First-principles data

tetragonal bismuth oxytelluride (space group #139) by r2SCAN → cell volume V (Z = 2) 203.5 Å³, volume per atom 20.35 Å³
orthorhombic CdAlF5 (space group #71) by r2SCAN+rVV10 → cell volume V (Z = 2) 181.0 Å³
cubic Ti6AgAu (space group #200) by PBEsol → cell volume V (Z = 1) 128.8 Å³, volume per atom 16.10 Å³
monoclinic Li3GaAl2O6 (space group #12) by r2SCAN → cell volume V (24 atoms) 198.5 Å³
orthorhombic Zr3FeCu (space group #69) by r2SCAN → cell volume V (Z = 8) 736.9 Å³
In3Al3N5As (space group P3m1) by PBEsol → cell volume V 174.2 Å³, number of atoms in the cell 12
monoclinic Cs4Zn3As2S2 (space group #12) by HSE06+D3 → cell volume V 1261 Å³, number of atoms in the cell 44
trigonal YGaAl4N6 (space group #156) by PBE → cell volume V (12 atoms) 143.5 Å³
GaAl6P6As (space group R3m) by revPBE0 → cell volume V (hexagonal axes) 883.6 Å³, number of formula units Z 3
hexagonal Y4SnC2Bi (space group #187) by MACE-MPA-0 (machine-learned potential) → cell volume V 182.4 Å³, number of atoms in the cell 8, volume per atom 22.80 Å³
orthorhombic Mg2Nb5Ir5Zn3Sb2 (space group #44) by r2SCAN → cell volume V 593.6 Å³, number of formula units Z 2
colquiriite-type LiCaCrF6 by HSE06 → cell volume V (18 atoms) 222.5 Å³
trigonal PbCd2F6 (space group #162) by r2SCAN+rVV10 → cell volume V (9 atoms) 147.8 Å³
tetragonal potassium hexabromotitanate (space group #87) by HSE06 → cell volume V 587.8 Å³, number of atoms in the cell 18
tetragonal K3O4Cl (space group #139) by HSE06 → cell volume V 341.4 Å³, number of atoms in the cell 16, volume per atom 21.33 Å³
NaCaSbO4 (space group P21/c) by r2SCAN → cell volume V 364.6 Å³, number of formula units Z 4, volume per atom 13.02 Å³
cubic Si4Ge3C (space group #215) by LDA → cell volume V (Z = 1) 139.2 Å³
trigonal Bi2SbTe3 (space group #164) by r2SCAN+rVV10 → cell volume V 411.7 Å³, number of formula units Z 2
orthorhombic ScCu (space group #62) by r2SCAN → cell volume V (8 atoms) 141.0 Å³
bromide of Millon's base (Hg2NBr) by r2SCAN+rVV10 → cell volume V (Z = 4) 429.0 Å³
Ca4Ga2N (space group I41/amd) by PBEsol → cell volume V 627.2 Å³, number of formula units Z 4, volume per atom 22.40 Å³
monoclinic YNiMn2O6 (space group #7) by r2SCAN → cell volume V 204.2 Å³, number of formula units Z 2
tetragonal Na2Ta7Nb2C9 (space group #139) by revTPSS → cell volume V 516.0 Å³, number of formula units Z 2, volume per atom 12.90 Å³
rhombohedral Sr2SeTe (space group #160) by r2SCAN+rVV10 → cell volume V (hexagonal axes) 547.3 Å³, number of formula units Z 3, volume per atom 45.61 Å³